Calculated properties

[r²SCAN+rVV10] MnAs(10-10)/TbTe(100): ideal work of separation (W_sep) = 1.28 J/m², shortest nearest-neighbor distance across the interface = 2.72 Å, contact potential difference Φ(MnAs) − Φ(TbTe) = 1.53 eV